First-principles data

When Co2NiAg (P3m1) is calculated with EAM (force field), the unit cell volume is 102.1 Å³, the number of formula units Z is 2 and the volume per atom is 12.77 Å³.

We ran rev-vdW-DF2 on GeBiSbTe4 (R3m) and found that its volume of the conventional unit cell (hexagonal axes, Z = 6) is 1338 Å³.

When rhombohedral Sn3Si7 (R3m, #160) is calculated with DFT (PBEsol), the cell volume (hexagonal axes) is 720.2 Å³ and the number of formula units Z is 3.

When TiRhCu4 (F-43m) is calculated with HISS, the volume of the unit cell is 302.1 Å³ and the number of formula units Z is 4.

We ran r2SCAN meta-GGA on NbW (Pm-3m) and found that its cell volume (2 atoms) is 33.58 Å³ and its volume per atom is 16.79 Å³.

When rock salt LaSe is calculated with DFT (PBE), the unit cell volume (8 atoms) is 227.5 Å³.

When Zr2S3Se (P-6m2) is calculated with GFN1-xTB (tight binding) (remark: doubtful: it relaxed to a cell whose proportions differ from the given one's by over 8%), the volume of the unit cell is 261.0 Å³ and the number of atoms in the cell is 12.

When tetragonal Fe7Rh2Ga (P4/mmm, #123) is calculated with DFT (PBEsol), the volume of the conventional unit cell (Z = 1) is 118.6 Å³.

When trigonal PbCdZnSe3 (P3m1, #156) is calculated with DFT (PBEsol), the unit-cell volume is 173.3 Å³ and the number of atoms in the cell is 6.

We ran DFT (PBEsol) on Hg2Nb2O7 (Fd-3m) and found that its cell volume V is 1142 Å³ and its number of atoms in the cell is 88.

We ran DFT (PBEsol) on monoclinic Al2TaVO8 (P2, #3) and found that its unit cell volume (12 atoms) is 115.6 Å³ and its volume per atom is 9.631 Å³.

We ran DFT (PBEsol) on tetragonal Pt2CuIn (I4/mmm, #139) and found that its conventional cell volume is 121.3 Å³ and its number of atoms in the cell is 8.

When orthorhombic LiEuIr (Pnma, #62) is calculated with PBE+U, the unit-cell volume is 246.7 Å³ and the number of formula units Z is 4.

When orthorhombic LuSc3In2F14 (Imm2, #44) is calculated with DFT (PBEsol), the volume of the unit cell is 585.7 Å³ and the number of formula units Z is 2.

When Ta4V4Pd (Cm) is calculated with PET-OMat-S (machine-learned potential), the cell volume V is 285.0 Å³, the number of formula units Z is 2 and the volume per atom is 15.83 Å³.

We ran MACE-MPA-0 (machine-learned potential) on Zn2Sn3O8 (C2/m) and found that its unit cell volume is 335.7 Å³ and its number of formula units Z is 2.